First-principles data

1. VPt3Se8 [P-3m1]: PBE+D3(BJ) cell volume V (12 atoms) 239.6 Å³
2. Zn$_{3}$ZrTi$_{2}$N$_{6}$ [Pna2$_{1}$]: r2SCANh cell volume V 596.6 Å³, number of atoms in the cell 48, volume per atom 12.43 Å³